C15 TaCo2 [Fd-3m] by LDA (VWN) → density of electronic states g(E) within roughly 0.2 eV on either side of the Fermi level 1.501 states/eV per atom, degree of spin polarisation around EF -15.97 %, maximum local spin moment 0.312 μB